According to r²SCAN, Pt3Sn (P63/mmc) has a ρλ along the worst axis of 28.8 ×10⁻¹⁶ Ω m².